Formula	Symmetry	Functional	Magnetic moment [μB per formula unit]
YRhZnSi	Pnnm, orthorhombic	r2SCAN	0.00